Calculated properties

formula & symmetry & system & functional & result \\
\hline
Tm$_{2}$BaO$_{4}$ & No. 62 & neutral Ba monovacancy, Ba-rich regime & r2SCAN & E$_{f}$ (unrelaxed) 9.36 eV \\
güggenite (MgCu$_{2}$O$_{3}$) & - & neutral Mg monovacancy, Mg-rich regime & r2SCAN & E$_{f}$ (unrelaxed) 8.14 eV; ΔM$_{net}$ 0.0 μ_B \\